Computed values

CoAg [P6̄m2, No. 187] by DFT (LDA) (remark: another spin order may be lower) → magnetic moment 1.65 μB per formula unit
Li₅IrO₄ [C2/m, No. 12] by HSE12s (remark: other calculations of this phase find no net moment) → magnetic moment 2.0 μB per formula unit
ScMg₃ [I4̄3m, No. 217] by BEEF-vdW → magnetic moment 0.00 μB per formula unit
PdFe [C2/m] by DFT-PBEsol → magnetic moment 3.19 μB per formula unit